Calculations on ordered Ge0.75Sn0.25 [Cmmm, No. 65] with MACE-MPA-0 (machine-learned potential) yield a unit cell volume of 176.8 Å³ and a number of atoms in the cell of 8.

With DFT-r2SCAN, we obtain for V2Mn3Ga [P-3m1] a unit cell volume (Z = 1) of 81.12 Å³.

With DFT-PBEsol, we obtain for ordered CdS0.75Te0.25 [R-3m, No. 166] a cell volume (hexagonal axes) of 513.3 Å³ and a number of atoms in the cell of 24.

With DFT-r2SCAN, we obtain for rutile MoO2 [P42/mnm, No. 136] a unit cell volume (6 atoms) of 68.75 Å³ and a volume per atom of 11.46 Å³.

Calculations on Mg5InZn [P4/mmm] with SevenNet-0 (machine-learned potential) yield a unit cell volume (Z = 1) of 160.3 Å³ and a volume per atom of 22.90 Å³.

With DFT-PBEsol, we obtain for MgTiO(PO4)F [P212121, No. 19] a unit cell volume of 385.9 Å³ and a number of atoms in the cell of 36.

With DFT-r2SCAN, we obtain for Y4GaAlSb6 [Pm, No. 6] a conventional cell volume of 363.5 Å³ and a number of formula units Z of 1.

With vdW-DF-cx, we obtain for Pd8Au7In3 [Cmmm, No. 65] a cell volume V (Z = 2) of 589.3 Å³ and a volume per atom of 16.37 Å³.

Calculations on Tl3Pb2BiSe6 [C2/m] with r2SCAN+rVV10 yield a conventional cell volume of 679.7 Å³, a number of atoms in the cell of 24 and a volume per atom of 28.32 Å³.

Calculations on GaAl2Sb3 [Cc, No. 9] with PET-OMAD-S (machine-learned potential) yield a volume of the unit cell of 694.3 Å³ and a number of formula units Z of 4.

Calculations on AuSiP [R3m] with r2SCAN+rVV10 yield a cell volume (hexagonal axes, 9 atoms) of 180.3 Å³ and a volume per atom of 20.03 Å³.

With r2SCAN+rVV10, we obtain for Mn2Sc2Se5 [P2/c, No. 13] a cell volume (72 atoms) of 1580 Å³.

With DFT-r2SCAN, we obtain for ThOS [P4/nmm] a unit cell volume (6 atoms) of 107.1 Å³.

With PET-OMat-S (machine-learned potential), we obtain for CoGe [R-3m, No. 166] a unit-cell volume (hexagonal axes, Z = 3) of 77.22 Å³ and a volume per atom of 12.87 Å³.

Calculations on cubic BaSnO3 [Pm-3m] with DFT-r2SCAN yield a unit cell volume of 70.72 Å³ and a number of formula units Z of 1.

With DFT-PBE, we obtain for MnZn [Pm-3m, No. 221] (remark: not the ground state) a unit-cell volume of 26.83 Å³ and a number of formula units Z of 1.

Calculations on Rb2ThBr6 [P21/c, No. 14] with r2SCAN+rVV10 yield a unit cell volume of 670.0 Å³ and a number of formula units Z of 2.

With DFT-HSE06, we obtain for SrTa4O11 [P6322, No. 182] a unit cell volume of 418.2 Å³, a number of formula units Z of 2 and a volume per atom of 13.07 Å³.

With r2SCAN+rVV10, we obtain for KTl4CuS3 [Cm, No. 8] a cell volume V of 518.4 Å³ and a number of atoms in the cell of 18.

With DFT-PBEsol, we obtain for Ba2Ac2O4IBr [Amm2, No. 38] a conventional cell volume of 508.8 Å³ and a number of formula units Z of 2.

With r2SCAN+rVV10, we obtain for TlScZrS6 [C2/m, No. 12] a cell volume of 788.4 Å³, a number of formula units Z of 4 and a volume per atom of 21.90 Å³.

With DFT-r2SCAN, we obtain for Ca3Pd3Cu [Cmcm] a volume of the unit cell (Z = 4) of 601.7 Å³.

Calculations on ordered In0.25Al0.75As [I4/mmm, No. 139] with GFN1-xTB (tight binding) yield a volume of the unit cell (16 atoms) of 269.3 Å³.

With PET-OMAD-S (machine-learned potential), we obtain for ordered Mo0.5W0.5Pt2Si3 [Pm, No. 6] a unit-cell volume (12 atoms) of 174.7 Å³.